Computed values

When Cs2ThF6 (Immm) (at 300 K) is calculated with r²SCAN, the percentage ratio of third-order to harmonic forces under classical thermal sampling is 23, the percentage contribution of four-phonon processes to the scattering of heat-carrying phonons is 15 and the coherence contribution to lattice thermal conductivity in percent is 13.

When Fe5Co6Al (Immm) is calculated with r²SCAN+DMFT at 600 K with a fixed double counting, the DMFT magnetic-ion character of the band-edge states (lesser of the two edge values, 0 if there is no gap or a broad band defines it) is 0.00 % and the average long-lived magnetic moment of the Fe atoms from DMFT is 2.41 μ_B.

We ran r²SCAN+U on SrCr2O4 (P2_1/m) and found that its average net Bader charge per Sr atom is 1.59 e, its average net Bader charge per Cr atom is 1.84 e and its average net Bader charge per O atom is -1.32 e.

We ran r²SCAN on the (001) surface of Zr3TlS (Cmcm) and found that its γ_surf is 1.46 J m⁻².